First-principles data

compound  symmetry  functional  result
film of LaYO3(100) on ThOTe(001)  -  r2SCAN+rVV10  W_sep 0.385 J/m²; minimum atom–atom distance between film and substrate 2.88 Å; interfacial dipole shift -0.210 eV
BaAuSe3  P21/m  r2SCAN+rVV10  occupation n_5p per Ba atom 6.0; occupied Ba 5p band center relative to the Fermi level -13.26 eV; occupation n_5d per Au atom 9.5; occupied Au 5d band center relative to the Fermi level -4.42 eV; occupation n_4p per Se atom 4.7; occupied Se 4p band center relative to the Fermi level -3.03 eV
Sc2IrPd3Si4  P-4m2  DFT-r2SCAN  imaginary part of the interband dielectric function at 0.5 eV 24; imaginary part of the interband dielectric function at 0.75 eV 19; imaginary part of the interband dielectric function at 1 eV 21; imaginary part of the interband dielectric function at 1.25 eV 21; imaginary part of the interband dielectric function at 1.5 eV 21; imaginary part of the interband dielectric function at 2 eV 20
Rb2HgPb  Cmcm  r2SCAN shifted to the HSE06 gap  real part of the refractive index for E ∥ a at 589 nm 1.85; b-axis refractive index at 589 nm 3.26; nc(589 nm) 3.36